Simulation summary

Cs2Sn2SeS2 in C2/m; r2SCAN+rVV10 shifted to the HSE06 gap; calculated onset–gap separation (E_onset − E_gap) 0.20 eV; photon energy hν at the 10 per micron onset of direct absorption 1.79 eV; direct absorption coefficient at 589 nm 19 per μm; ideal solar cell efficiency for a 0.5 μm thick absorber with direct absorption only 25.0 %
monoclinic Fe3OF5 in No. 4; r2SCAN+U shifted to the HSE06 gap; calculated onset–gap separation (E_onset − E_gap) 0.18 eV; photon energy hν at the 10 per micron onset of direct absorption 3.07 eV; direct absorption coefficient at 589 nm 0.96 per μm; ideal solar cell efficiency for a 0.5 μm thick absorber with direct absorption only 9.3 %
monoclinic Tl2Cd2TeO6 in No. 12; r2SCAN shifted to the HSE06 gap; calculated onset–gap separation (E_onset − E_gap) 0.70 eV; photon energy hν at the 10 per micron onset of direct absorption 3.44 eV; direct absorption coefficient at 589 nm 0.00 per μm; ideal solar cell efficiency for a 0.5 μm thick absorber with direct absorption only 5.2 %
tetragonal Ca8P5Cl in No. 82; r2SCAN shifted to the HSE06 gap; calculated onset–gap separation (E_onset − E_gap) 0.19 eV; photon energy hν at the 10 per micron onset of direct absorption 2.78 eV; direct absorption coefficient at 589 nm 0.00 per μm; ideal solar cell efficiency for a 0.5 μm thick absorber with direct absorption only 11.1 %
tetragonal Cs2SnBrCl3 in No. 107; r2SCAN+rVV10 shifted to the HSE06 gap; calculated onset–gap separation (E_onset − E_gap) 0.00 eV; photon energy hν at the 10 per micron onset of direct absorption 2.62 eV; direct absorption coefficient at 589 nm 9.2 per μm; ideal solar cell efficiency for a 0.5 μm thick absorber with direct absorption only 23.1 %
orthorhombic LaYTe3 in No. 62; r2SCAN+rVV10 shifted to the HSE06 gap; calculated onset–gap separation (E_onset − E_gap) 0.54 eV; photon energy hν at the 10 per micron onset of direct absorption 2.09 eV; direct absorption coefficient at 589 nm 10 per μm; ideal solar cell efficiency for a 0.5 μm thick absorber with direct absorption only 12.3 %
HfSnSe3 in P21/m; r2SCAN+rVV10 shifted to the HSE06 gap; calculated onset–gap separation (E_onset − E_gap) 0.21 eV; photon energy hν at the 10 per micron onset of direct absorption 1.86 eV; direct absorption coefficient at 589 nm 23 per μm; ideal solar cell efficiency for a 0.5 μm thick absorber with direct absorption only 6.1 %
rhombohedral PbTa3(PO4)6 in No. 146; r2SCAN shifted to the HSE06 gap; calculated onset–gap separation (E_onset − E_gap) 2.04 eV; photon energy hν at the 10 per micron onset of direct absorption 3.35 eV; direct absorption coefficient at 589 nm 0.00 per μm; ideal solar cell efficiency for a 0.5 μm thick absorber with direct absorption only 0.7 %
orthorhombic Sr2MgBiSb in No. 36; r2SCAN shifted to the HSE06 gap+SOC; calculated onset–gap separation (E_onset − E_gap) 0.31 eV; photon energy hν at the 10 per micron onset of direct absorption 1.99 eV; direct absorption coefficient at 589 nm 14 per μm; ideal solar cell efficiency for a 0.5 μm thick absorber with direct absorption only 20.5 %
rhombohedral CsZn2In2F7 in No. 155; r2SCAN shifted to the HSE06 gap; calculated onset–gap separation (E_onset − E_gap) 0.77 eV; photon energy hν at the 10 per micron onset of direct absorption 3.56 eV; direct absorption coefficient at 589 nm 0.00 per μm; ideal solar cell efficiency for a 0.5 μm thick absorber with direct absorption only 3.1 %
triclinic SiAsS in No. 2; r2SCAN+rVV10 shifted to the HSE06 gap; calculated onset–gap separation (E_onset − E_gap) 0.61 eV; photon energy hν at the 10 per micron onset of direct absorption 3.42 eV; direct absorption coefficient at 589 nm 0.00 per μm; ideal solar cell efficiency for a 0.5 μm thick absorber with direct absorption only 8.3 %
tetragonal BaAg2SeS in No. 108; r2SCAN+rVV10 shifted to the HSE06 gap; calculated onset–gap separation (E_onset − E_gap) 0.08 eV; photon energy hν at the 10 per micron onset of direct absorption 3.04 eV; direct absorption coefficient at 589 nm 4.7 per μm; ideal solar cell efficiency for a 0.5 μm thick absorber with direct absorption only 26.2 %
rhombohedral Ba4N2ClF in No. 166; r2SCAN+rVV10 shifted to the HSE06 gap; calculated onset–gap separation (E_onset − E_gap) 0.27 eV; photon energy hν at the 10 per micron onset of direct absorption 3.05 eV; direct absorption coefficient at 589 nm 0.64 per μm; ideal solar cell efficiency for a 0.5 μm thick absorber with direct absorption only 18.8 %
CsLi2P in Pmmn; r2SCAN+rVV10 shifted to the HSE06 gap; calculated onset–gap separation (E_onset − E_gap) 0.57 eV; photon energy hν at the 10 per micron onset of direct absorption 2.60 eV; direct absorption coefficient at 589 nm 0.17 per μm; ideal solar cell efficiency for a 0.5 μm thick absorber with direct absorption only 14.7 %
monoclinic Tl4CeTe4 in No. 12; r2SCAN+rVV10 shifted to the HSE06 gap; calculated onset–gap separation (E_onset − E_gap) 0.48 eV; photon energy hν at the 10 per micron onset of direct absorption 1.82 eV; direct absorption coefficient at 589 nm 22 per μm; ideal solar cell efficiency for a 0.5 μm thick absorber with direct absorption only 18.0 %
triclinic PdP3O9 in No. 2; r2SCAN shifted to the HSE06 gap; calculated onset–gap separation (E_onset − E_gap) 0.06 eV; photon energy hν at the 10 per micron onset of direct absorption 4.25 eV; direct absorption coefficient at 589 nm 0.00 per μm; ideal solar cell efficiency for a 0.5 μm thick absorber with direct absorption only 4.8 %